{"formula": "Au1 Ba2 Cu1 P2", "sg": "P6̄m2", "xc": "DFT-HSE06", "computed band gap with spin-orbit coupling [eV]": 0.00}
{"formula": "Ba2 Hg1 Te2", "sg": "P4/nmm", "xc": "r2SCAN+rVV10", "formation energy [eV/atom]": -1.6}
{"formula": "Sr2LaAgSe4", "sg": "P2/m", "xc": "r2SCAN+rVV10", "mean Bader basin volume (Ag) [Å³]": 21.9, "mean Bader basin volume (Sr) [Å³]": 19.2, "mean Bader basin volume (La) [Å³]": 22.0, "mean Bader basin volume (Se) [Å³]": 36.2}
{"formula": "Ag3 Ga1 In8", "sg": "C2", "xc": "DFT-r2SCAN", "volume [Å³/atom]": 23}
{"formula": "Al1 Te2", "sg": "C2/m", "xc": "DFT-HSE06", "computed least direct gap [eV]": 1.00, "computed band gap with spin-orbit coupling [eV]": 0.88, "computed least direct gap with spin-orbit coupling [eV]": 0.98}
{"formula": "Mn3Ni7Ge2", "sg": "I4/mmm", "case": "(118) surface", "xc": "DFT-r2SCAN", "surface energy [J/m2]": 1.8}
{"formula": "Ir1 Li2 Mg1", "sg": "P4̄3m", "case": "193Ir Mössbauer effect", "xc": "DFT-r2SCAN", "isomer shift against Ir metal (Ir) [mm/s]": 0.94}
{"formula": "Ca2 Ge4 Sr1", "sg": "Immm", "xc": "DFT-r2SCAN", "formation energy [eV/atom]": -0.6}
{"formula": "Mg1 Rh2 Sc3", "sg": "P4/mmm", "xc": "DFT-r2SCAN", "unscreened plasma energy of free electrons [eV]": 4.16, "least unscreened plasma energy over polarisations [eV]": 3.61, "lowest plasmon [eV]": 11.31, "plasmonic quality −ε1/ε2 at 633 nm": 0.31, "sunlight absorbed by an opaque piece [%]": 43, "daylight through a 10 nm film [%]": 41}
{"formula": "ordered Ga₀.₂₅Al₀.₇₅N", "sg": "Pm", "xc": "a fit to the RPA's screening (on r2SCAN's bands)", "inverse range of the screening [Å⁻¹]": 1.40}
{"formula": "B1 Eu1 N2", "sg": "R3̄c", "xc": "DFT-r2SCAN", "states at the Fermi level [per eV per atom]": 0.27}
{"formula": "elpasolite Rb2NaYF6", "sg": "Fm-3m", "xc": "DFT-r2SCAN", "formation energy [eV/atom]": -3.6}